DFT results

Q: What does PBE0 give for the aluminum–tantalum complex (Al<sub>Hf</sub>–Ta<sub>Hf</sub>) in hafnium zirconate (Pc, no. 7) (atomically ordered alloy) (remark: some electrons of Al_Hf–Ta_Hf(-5) may be the host's own; Al_Hf–Ta_Hf(-5) may not be converged; some electrons of Ta_Hf(-4) may be the host's own)?
A: The pairing energy (positive if bound) for Al<sub>Hf</sub>′ + Ta<sub>Hf</sub>′′′′ -> (Al<sub>Hf</sub>–Ta<sub>Hf</sub>)′′′′′ is -0.21 eV.

Task: estimate the PBE0 result for the germanium–tungsten complex (Ge<sub>In</sub>–W<sub>In</sub>) in bixbyite indium sesquioxide.
Answer: pairing energy (positive if bound) for Ge<sub>In</sub><sup>•</sup> + W<sub>In</sub><sup>•••</sup> -> (Ge<sub>In</sub>–W<sub>In</sub>)<sup>••••</sup> -0.72 eV

Task: estimate the HSE06 result for the beryllium–oxygen complex (Be<sub>Ga</sub>–O<sub>As</sub>) in zinc-blende gallium(III) arsenide.
Answer: pairing energy (positive if bound) for Be<sub>Ga</sub>′ + O<sub>As</sub><sup>•</sup> -> (Be<sub>Ga</sub>–O<sub>As</sub>)<sup>×</sup> 0.61 eV

Q: What does r2SCAN give for the lithium–magnesium complex (Li<sub>Zn</sub>–Mg<sub>Zn</sub>) in indium gallium zinc oxide (P2/m, no. 10) (atomically ordered alloy)?
A: The pairing energy (positive if bound) for Li<sub>Zn</sub>′ + Mg<sub>Zn</sub><sup>×</sup> -> (Li<sub>Zn</sub>–Mg<sub>Zn</sub>)′ is 0.03 eV.

Task: estimate the PBE0 result for S on N's site next to a vacancy of N in wurtzite AlN (P63mc) (remark: S_N–v_N(+4) may not be converged).
Answer: pairing energy (positive if bound) for S<sub>N</sub><sup>•</sup> + V<sub>N</sub><sup>•••</sup> -> (S<sub>N</sub>–V<sub>N</sub>)<sup>••••</sup> -1.25 eV

Q: What does PBE0 give for F on O's site next to a vacancy of O in monoclinic HfO2 (P21/c)?
A: The pairing energy (positive if bound) for F<sub>O</sub><sup>•</sup> + V<sub>O</sub><sup>••</sup> -> (F<sub>O</sub>–V<sub>O</sub>)<sup>•••</sup> is -0.38 eV, the pairing energy (positive if bound) for F<sub>O</sub><sup>•</sup> + V<sub>O</sub><sup>•</sup> -> (F<sub>O</sub>–V<sub>O</sub>)<sup>••</sup> is -0.24 eV, the pairing energy (positive if bound) for F<sub>O</sub><sup>•</sup> + V<sub>O</sub><sup>×</sup> -> (F<sub>O</sub>–V<sub>O</sub>)<sup>•</sup> is 0.02 eV, the pairing energy (positive if bound) for F<sub>O</sub><sup>•</sup> + V<sub>O</sub>′ -> (F<sub>O</sub>–V<sub>O</sub>)<sup>×</sup> is 0.34 eV, the pairing energy (positive if bound) for F<sub>O</sub><sup>×</sup> + V<sub>O</sub>′ -> (F<sub>O</sub>–V<sub>O</sub>)′ is 0.50 eV and the pairing energy (positive if bound) for F<sub>O</sub><sup>×</sup> + V<sub>O</sub>′′ -> (F<sub>O</sub>–V<sub>O</sub>)′′ is 0.56 eV.

Q: What does r2SCAN give for the yttrium–yttrium complex (Y<sub>Al</sub>–Y<sub>Al</sub>) in sapphire (aluminium oxide)?
A: The pairing energy (positive if bound) for Y<sub>Al</sub><sup>•</sup> + Y<sub>Al</sub><sup>•</sup> -> (Y<sub>Al</sub>–Y<sub>Al</sub>)<sup>••</sup> is -0.02 eV, the pairing energy (positive if bound) for Y<sub>Al</sub><sup>×</sup> + Y<sub>Al</sub><sup>•</sup> -> (Y<sub>Al</sub>–Y<sub>Al</sub>)<sup>•</sup> is 0.26 eV and the pairing energy (positive if bound) for Y<sub>Al</sub><sup>×</sup> + Y<sub>Al</sub><sup>×</sup> -> (Y<sub>Al</sub>–Y<sub>Al</sub>)<sup>×</sup> is 0.11 eV.

Task: estimate the r2SCAN result for the aluminum–phosphorus complex (Al<sub>Si</sub>–P<sub>Si</sub>) in diamond cubic elemental silicon.
Answer: pairing energy (positive if bound) for Al<sub>Si</sub>′ + P<sub>Si</sub><sup>•</sup> -> (Al<sub>Si</sub>–P<sub>Si</sub>)<sup>×</sup> 0.87 eV

Q: What does HSE06 give for the carbon–oxygen complex (C<sub>Si</sub>–O<sub>N</sub>) in β-trisilicon tetranitride?
A: The pairing energy (positive if bound) for C<sub>Si</sub><sup>×</sup> + O<sub>N</sub><sup>•</sup> -> (C<sub>Si</sub>–O<sub>N</sub>)<sup>•</sup> is 1.78 eV.

Q: What does HSE06 give for Si on Ga's site next to Sn on In's site in CuAu-I ordered InGaAs2 (P-4m2) (an ordered alloy)?
A: The pairing energy (positive if bound) for Si<sub>Ga</sub><sup>•</sup> + Sn<sub>In</sub><sup>•</sup> -> (Si<sub>Ga</sub>–Sn<sub>In</sub>)<sup>••</sup> is -0.27 eV.

Q: What does PBE0 give for the beryllium–hydrogen complex (Be<sub>B</sub>–H<sub>i</sub>) in h-boron nitride?
A: The pairing energy (positive if bound) for Be<sub>B</sub>′ + H<sub>i</sub><sup>•</sup> -> (Be<sub>B</sub>–H<sub>i</sub>)<sup>×</sup> is 1.86 eV and the pairing energy (positive if bound) for Be<sub>B</sub>′ + H<sub>i</sub>′ -> (Be<sub>B</sub>–H<sub>i</sub>)′′ is -0.51 eV.

Task: estimate the HSE06 result for the nitrogen–yttrium complex (N<sub>O</sub>–Y<sub>La</sub>) in hexagonal lanthanum(III) oxide (remark: the host may rearrange around N_O–Y_La(+3); the host may rearrange around N_O(+3); N_O(+3) may not be converged).
Answer: pairing energy (positive if bound) for N<sub>O</sub><sup>•••</sup> + Y<sub>La</sub><sup>×</sup> -> (N<sub>O</sub>–Y<sub>La</sub>)<sup>•••</sup> 0.52 eV

Q: What does HSE06 give for the gallium–silicon complex (Ga<sub>Zr</sub>–Si<sub>Zr</sub>) in m-zirconium oxide (remark: the host may rearrange around Ga_Zr–Si_Zr(+1); a level of Ga_Zr–Si_Zr may be missing)?
A: The pairing energy (positive if bound) for Ga<sub>Zr</sub><sup>×</sup> + Si<sub>Zr</sub><sup>•</sup> -> (Ga<sub>Zr</sub>–Si<sub>Zr</sub>)<sup>•</sup> is 0.83 eV.

Q: What does HSE06 give for the carbon–antimony complex (C<sub>Si</sub>–Sb<sub>Si</sub>) in zinc-blende SiGe (F-43m, no. 216) (atomically ordered alloy) (remark: C_Si–Sb_Si(+1) can rearrange into a lower defect; C_Si(0) can rearrange into a lower defect)?
A: The pairing energy (positive if bound) for p-type limit, E<sub>F</sub> = E<sub>v</sub> is 0.08 eV, the pairing energy (positive if bound) for E<sub>F</sub> = E<sub>v</sub> + E<sub>g</sub>/2 is 0.08 eV, the pairing energy (positive if bound) for n-type limit, E<sub>F</sub> = E<sub>c</sub> is 0.08 eV and the pairing energy (positive if bound) for neutral pair from neutral constituents is 0.08 eV.

Q: What does HSE06 give for the arsenic–zinc complex (As<sub>N</sub>–Zn<sub>Ga</sub>) in wurtzite gallium(III) nitride (P6<sub>3</sub>mc, no. 186) (remark: As_N–Zn_Ga(+3) can rearrange into a lower defect; As_N–Zn_Ga can rearrange into a lower defect)?
A: The pairing energy (positive if bound) for As<sub>N</sub><sup>•</sup> + Zn<sub>Ga</sub><sup>×</sup> + 2 h⁺ -> (As<sub>N</sub>–Zn<sub>Ga</sub>)<sup>•••</sup> is 1.64 eV.

Task: estimate the PBE0 result for N on O's site next to a vacancy of O in HfSiO4 (I41/amd) (remark: the host may rearrange around N_O–v_O(+6); N_O–v_O(+6) may not be converged).
Answer: pairing energy (positive if bound) for N<sub>O</sub><sup>••••</sup> + V<sub>O</sub><sup>••</sup> -> (N<sub>O</sub>–V<sub>O</sub>)<sup>••••••</sup> -1.40 eV

Q: What does r2SCAN give for the vacancy–vacancy complex (V<sub>Se</sub>–V<sub>Se</sub>) in 2H-tungsten(IV) selenide?
A: The pairing energy (positive if bound) for V<sub>Se</sub><sup>×</sup> + V<sub>Se</sub><sup>×</sup> -> (V<sub>Se</sub>–V<sub>Se</sub>)<sup>×</sup> is 0.55 eV and the pairing energy (positive if bound) for V<sub>Se</sub>′ + V<sub>Se</sub><sup>×</sup> -> (V<sub>Se</sub>–V<sub>Se</sub>)′ is 0.63 eV.

Q: What does HSE06 give for the boron–vacancy complex (B<sub>Si</sub>–V<sub>C</sub>) in 3C-carborundum?
A: The pairing energy (positive if bound) for B<sub>Si</sub>′ + V<sub>C</sub><sup>••</sup> -> (B<sub>Si</sub>–V<sub>C</sub>)<sup>•</sup> is 2.34 eV.

Q: What does r2SCAN give for the fluorine–oxygen complex (F<sub>i</sub>–O<sub>i</sub>) in diamond-cubic germanium (Fd-3m, no. 227)?
A: The pairing energy (positive if bound) for F<sub>i</sub><sup>•</sup> + O<sub>i</sub><sup>×</sup> -> (F<sub>i</sub>–O<sub>i</sub>)<sup>•</sup> is 0.58 eV and the pairing energy (positive if bound) for F<sub>i</sub>′ + O<sub>i</sub><sup>×</sup> -> (F<sub>i</sub>–O<sub>i</sub>)′ is 0.44 eV.

Task: estimate the PBE0 result for the beryllium–carbon complex (Be<sub>Ga</sub>–C<sub>O</sub>) in beta-gallia (remark: Be_Ga–C_O(+5) has rearranged away from the named sites; Be_Ga–C_O(+5) may not be converged).
Answer: pairing energy (positive if bound) for Be<sub>Ga</sub><sup>•</sup> + C<sub>O</sub><sup>••••</sup> -> (Be<sub>Ga</sub>–C<sub>O</sub>)<sup>•••••</sup> 4.95 eV

Q: What does HSE06 give for Re on Mo's site next to interstitial H in 2H-MoS2 (P63/mmc) (remark: the donor level of Re_Mo is probably too deep)?
A: The pairing energy (positive if bound) for p-type limit, E<sub>F</sub> = E<sub>v</sub> is -0.51 eV, the pairing energy (positive if bound) for E<sub>F</sub> = E<sub>v</sub> + E<sub>g</sub>/2 is 0.25 eV and the pairing energy (positive if bound) for neutral pair from neutral constituents is 0.77 eV.

Task: estimate the PBE0 result for a vacancy of O next to a vacancy of O in rutile GeO2 (P42/mnm) (remark: v_O–v_O(+4) may not be converged).
Answer: pairing energy (positive if bound) for V<sub>O</sub><sup>••</sup> + V<sub>O</sub><sup>••</sup> -> (V<sub>O</sub>–V<sub>O</sub>)<sup>••••</sup> -0.57 eV

Q: What does HSE06 give for interstitial H next to interstitial H in Si2N2O (Cmc21)?
A: The pairing energy (positive if bound) for H<sub>i</sub><sup>•</sup> + H<sub>i</sub><sup>•</sup> -> (H<sub>i</sub>–H<sub>i</sub>)<sup>••</sup> is -0.83 eV and the pairing energy (positive if bound) for H<sub>i</sub>′ + H<sub>i</sub><sup>•</sup> -> (H<sub>i</sub>–H<sub>i</sub>)<sup>×</sup> is 3.29 eV.

Task: estimate the HSE06 result for F on O's site next to a vacancy of Sc in cubic Sc2O3 (Ia-3) (remark: the host may rearrange around F_O–v_Sc(+1)).
Answer: pairing energy (positive if bound) for F<sub>O</sub><sup>•</sup> + V<sub>Sc</sub><sup>×</sup> -> (F<sub>O</sub>–V<sub>Sc</sub>)<sup>•</sup> 0.84 eV

Q: What does PBE0 give for the lanthanum–yttrium complex (La<sub>Zr</sub>–Y<sub>Zr</sub>) in zircon (ZrSiO<sub>4</sub>) (remark: a lower state of La_Zr–Y_Zr(+1) may be missing)?
A: The pairing energy (positive if bound) for La<sub>Zr</sub><sup>•</sup> + Y<sub>Zr</sub><sup>×</sup> -> (La<sub>Zr</sub>–Y<sub>Zr</sub>)<sup>•</sup> is 0.26 eV.

Q: What does HSE06 give for the gallium–hafnium complex (Ga<sub>Si</sub>–Hf<sub>Si</sub>) in low quartz (silicon dioxide) (remark: Ga_Si–Hf_Si(+1) has rearranged away from the named sites; the host may rearrange around Ga_Si–Hf_Si(+1))?
A: The pairing energy (positive if bound) for p-type limit, E<sub>F</sub> = E<sub>v</sub> is 0.39 eV.

Q: What does r2SCAN give for the copper–silicon complex (Cu<sub>Zn</sub>–Si<sub>Zn</sub>) in wurtzite zinc(II) oxide (P6<sub>3</sub>mc, no. 186)?
A: The pairing energy (positive if bound) for Cu<sub>Zn</sub><sup>×</sup> + Si<sub>Zn</sub><sup>••</sup> -> (Cu<sub>Zn</sub>–Si<sub>Zn</sub>)<sup>••</sup> is 0.29 eV.